First-principles data

At the r2SCAN+rVV10 with HSE06 band edges level, Pmn21 Cu2ZnSiS4(010) on P21/c Ba2Bi2O5(100) shows a valence band discontinuity ΔE_v (positive if higher in Cu2ZnSiS4) of 0.747 eV and a conduction band discontinuity ΔE_c (positive if higher in Cu2ZnSiS4) of 0.718 eV.
At the r2SCAN+rVV10 with HSE06 band edges level, R-3m CaCN2(01-12) on Amm2 La4O4Se3(110) shows a valence band discontinuity ΔE_v (positive if higher in CaCN2) of -0.661 eV and a conduction band discontinuity ΔE_c (positive if higher in CaCN2) of 1.96 eV.